Calculated properties

The (1 0 0) facet of As2SeS2 (#14) (outermost layer S, subsurface As) was studied in r2SCAN+rVV10, where its cleavage energy equals 22.0 meV/Å² and its tensile surface stress averaged over directions equals 0.2 N/m.